The Al_Ge defect in MgGeTeO6 (P-31c) was studied in DD-RSH-CAM (remark: further charges may be stable), where its (0/-1) thermodynamic transition level above the valence band edge equals 2.46 eV and its (0/-1) thermodynamic transition level below the conduction band edge equals 4.12 eV.

Within r2SCAN with HSE06 band edges, F on O's site in ceria (CeO2) (Fm-3m) (remark: further charges may be stable) is found to have a (+1/0) thermodynamic transition level above the valence band edge of 3.06 eV and a (+1/0) thermodynamic transition level below the conduction band edge of 0.45 eV.

Within hybrid DFT (HSE06), the Ga_Ti defect in RbTiO5P (Pna21) (on the 4a site, fractional coordinates 0.25, 0.76, 0.82) is found to have a (+1/0) thermodynamic transition level above the valence band edge of 1.13 eV, a (+1/0) thermodynamic transition level below the conduction band edge of 3.66 eV, a (0/-1) thermodynamic transition level above the valence band edge of 1.29 eV and a (0/-1) thermodynamic transition level below the conduction band edge of 3.50 eV.

Li on Hg's site in MgHgSe2 (P-4m2) was studied in hybrid DFT (HSE06), where its (+1/-1) thermodynamic transition level above the valence band edge equals 0.38 eV and its (+1/-1) thermodynamic transition level below the conduction band edge equals 1.14 eV.

Within r2SCAN+rVV10 with HSE06 band edges, the Vac_S defect in PdGeS3 (C2/m) (atomic position 4i: 0.42, 0, 0.71) is found to have a (0/-1) thermodynamic transition level above the valence band edge of 1.73 eV, a (0/-1) thermodynamic transition level below the conduction band edge of 0.49 eV, a (-1/-2) thermodynamic transition level above the valence band edge of 2.09 eV and a (-1/-2) thermodynamic transition level below the conduction band edge of 0.13 eV.

Within r2SCAN with HSE06 band edges, Bi vacancy in rhombohedral BiAlO3 (R3c) is found to have a (-2/-3) thermodynamic transition level above the valence band edge of 0.72 eV and a (-2/-3) thermodynamic transition level below the conduction band edge of 3.42 eV.

Within r2SCAN with HSE06 band edges, interstitial H in Zn3BeS4 (I-42m) is found to have a (+1/-1) thermodynamic transition level above the valence band edge of 2.14 eV and a (+1/-1) thermodynamic transition level below the conduction band edge of 1.86 eV.

Within r2SCAN with HSE06 band edges, Nb on Ti's site in geikielite (MgTiO3) (R-3) is found to have a (+1/0) thermodynamic transition level above the valence band edge of 4.36 eV and a (0/-1) thermodynamic transition level above the valence band edge of 4.83 eV.

Within hybrid DFT (HSE06), the Nb_Li defect in NbLi3O4 (P2/c) (at (0, 0.09, 0.25) on a 2e lattice site) is found to have a (+4/+3) thermodynamic transition level above the valence band edge of 3.22 eV, a (+3/+2) thermodynamic transition level above the valence band edge of 3.24 eV, a (+3/+2) thermodynamic transition level below the conduction band edge of 2.24 eV, a (+2/+1) thermodynamic transition level above the valence band edge of 3.73 eV and a (+2/+1) thermodynamic transition level below the conduction band edge of 1.74 eV.

Within r2SCAN with HSE06 band edges, the In_Cd defect in ZnCdS2 (P-4m2) is found to have a (+1/0) thermodynamic transition level above the valence band edge of 2.51 eV and a (+1/0) thermodynamic transition level below the conduction band edge of 0.03 eV.

Within hybrid DFT (HSE06), interstitial H in ZrOTe (P4/nmm) is found to have a (+1/-1) thermodynamic transition level above the valence band edge of 0.41 eV and a (+1/-1) thermodynamic transition level below the conduction band edge of 0.88 eV.

Within r2SCAN with HSE06 band edges, the Hf_i defect in zircon-type HfSiO4 is found to have a (+1/0) thermodynamic transition level above the valence band edge of 5.59 eV and a (+1/0) thermodynamic transition level below the conduction band edge of 1.66 eV.

Interstitial H in Fr2ZrW3O12 (C2) was studied in r2SCAN with HSE06 band edges (remark: further charges may be stable), where its (+1/0) thermodynamic transition level above the valence band edge equals 3.46 eV and its (+1/0) thermodynamic transition level below the conduction band edge equals 0.92 eV.

The Nb_W defect in WOBr4 (I4) was studied in r2SCAN+rVV10 with HSE06 band edges (remark: further charges may be stable), where its (0/-1) thermodynamic transition level above the valence band edge equals 0.92 eV and its (0/-1) thermodynamic transition level below the conduction band edge equals 0.89 eV.

Within r2SCAN with HSE06 band edges, the Vac_Ga defect in GaInBa2O5 (Imma) is found to have a (+1/0) thermodynamic transition level above the valence band edge of 0.41 eV, a (+1/0) thermodynamic transition level below the conduction band edge of 2.50 eV, a (-2/-3) thermodynamic transition level above the valence band edge of 1.54 eV and a (-2/-3) thermodynamic transition level below the conduction band edge of 1.36 eV.

Within DD-RSH-CAM, the F_Se defect in Nb2Se9 (P-1) (atomic position 2i: 0.23, 0.43, 0.09) is found to have a (0/-1) thermodynamic transition level above the valence band edge of 0.71 eV and a (0/-1) thermodynamic transition level below the conduction band edge of 0.93 eV.

Within hybrid DFT (HSE06), the Al_Ge defect in GeAs2O4 (P21/c) is found to have a (+1/0) thermodynamic transition level above the valence band edge of 2.37 eV and a (+1/0) thermodynamic transition level below the conduction band edge of 1.61 eV.

The P_La defect in non-crystalline La18.18O63.64Si18.18 (mean of the individual site values) was studied in hybrid DFT (HSE06) (remark: this method failed its lab check; a learned potential made the glass), where its (+2/+1) thermodynamic transition level above the valence band edge equals 4.33 eV, its (+2/+1) thermodynamic transition level below the conduction band edge equals 1.50 eV, its (+1/0) thermodynamic transition level above the valence band edge equals 1.98 eV, its (+1/0) thermodynamic transition level below the conduction band edge equals 3.85 eV, its (0/-1) thermodynamic transition level above the valence band edge equals 4.71 eV and its (0/-1) thermodynamic transition level below the conduction band edge equals 1.13 eV.

The H_i defect in Cd3Te2Se (Cc) was studied in DD-RSH-CAM, where its (+1/-1) thermodynamic transition level above the valence band edge equals 1.56 eV and its (+1/-1) thermodynamic transition level below the conduction band edge equals 0.31 eV.

Si on Ga's site in Ga4Sb3As (I-42m) was studied in r2SCAN+rVV10 with HSE06 band edges, where its (+1/0) thermodynamic transition level above the valence band edge equals 0.87 eV and its (+1/0) thermodynamic transition level below the conduction band edge equals 0.00 eV.

The C_N defect in Mg4P6N12S (I-43m) was studied in r2SCAN with HSE06 band edges, where its (+1/0) thermodynamic transition level above the valence band edge equals 0.88 eV, its (+1/0) thermodynamic transition level below the conduction band edge equals 5.48 eV, its (0/-1) thermodynamic transition level above the valence band edge equals 2.69 eV and its (0/-1) thermodynamic transition level below the conduction band edge equals 3.67 eV.

Within r2SCAN with HSE06 band edges, the Vac_Al defect in Al4CO4 (Cmc21) (on the 8b lattice site at 0.23, 0.34, 0.79) (remark: further charges may be stable) is found to have a (+3/+2) thermodynamic transition level above the valence band edge of 0.72 eV, a (+3/+2) thermodynamic transition level below the conduction band edge of 4.46 eV, a (+2/+1) thermodynamic transition level above the valence band edge of 1.17 eV, a (+2/+1) thermodynamic transition level below the conduction band edge of 4.02 eV, a (+1/-1) thermodynamic transition level above the valence band edge of 2.23 eV and a (+1/-1) thermodynamic transition level below the conduction band edge of 2.96 eV.

The Tl_Te defect in β-Tl2TeO3 was studied in hybrid DFT (HSE06), where its (-1/-3) thermodynamic transition level above the valence band edge equals 1.81 eV and its (-1/-3) thermodynamic transition level below the conduction band edge equals 1.28 eV.

The Vac_Cd defect in Zn4CdSe5 (R3m) was studied in hybrid DFT (HSE06), where its (-1/-2) thermodynamic transition level above the valence band edge equals 0.94 eV and its (-1/-2) thermodynamic transition level below the conduction band edge equals 0.97 eV.